{"compound": "monoclinic MoNbZrS5", "space_group": "No. 15", "method": "r2SCAN+rVV10", "atomic volume [Å³ per atom]": 19.2}
{"compound": "monoclinic Au4PdMn", "space_group": "No. 12", "method": "r²SCAN", "formation energy per atom [eV/atom]": -0.17}
{"compound": "triclinic CrBaP2O7", "space_group": "No. 2", "method": "r2SCAN+U", "44 component of the elastic stiffness tensor in Voigt notation [GPa]": 26.2, "55 component of the elastic stiffness tensor in Voigt notation [GPa]": 24.0, "66 component of the elastic stiffness tensor in Voigt notation [GPa]": 11.7, "14 component of the elastic stiffness tensor in Voigt notation [GPa]": 2.5, "15 component of the elastic stiffness tensor in Voigt notation [GPa]": -1.3, "16 component of the elastic stiffness tensor in Voigt notation [GPa]": -6.1}
{"compound": "tetragonal CoLaGe3", "space_group": "No. 107", "method": "r²SCAN", "ρλ figure of merit along the worst transport axis [×10⁻¹⁶ Ω m²]": 23.4}
{"compound": "orthorhombic Ga2Ag4Mg", "space_group": "No. 70", "method": "r²SCAN", "ħω_p (intraband, unscreened) [eV]": 5.30, "lowest bare plasma energy over all polarisations [eV]": 4.93, "lowest volume plasmon energy E_p [eV]": 9.65, "quasi-static Q_LSPR (−ε_1/ε_2) at 633 nm": 0.73, "absorptance averaged over the solar spectrum in the opaque limit [%]": 26, "luminous transmittance of a 10 nm thick film [%]": 17}
{"compound": "monoclinic Zn2Te3O8", "space_group": "No. 15", "system": "antimony-on-tellurium substitution (Sb_Te), 8f (0.14, 0.2, 0.05), growth conditions giving the lowest defect formation energy", "method": "r2SCAN with HSE06 band edges", "energy of defect formation with the Fermi level at the gap centre [eV]": 0.66}
{"compound": "rhombohedral Bi2Ba3", "space_group": "No. 167", "method": "r2SCAN+rVV10", "energy separation between the two highest valence bands [eV]": 0.00}
{"compound": "cubic TiAu3LiTe4", "space_group": "No. 215", "method": "r2SCAN+rVV10", "V_zz at the Li nucleus [×10²¹ V/m²]": 0.00, "V_zz at the Ti nucleus [×10²¹ V/m²]": 0.00, "V_zz at the Te nucleus [×10²¹ V/m²]": -18.1, "EFG asymmetry (Te)": 0.00}